Simulation summary

* trigonal intermetallic WMoPtAl9 (P312): PBEsol cell volume V 180.5 Å³, number of atoms in the cell 12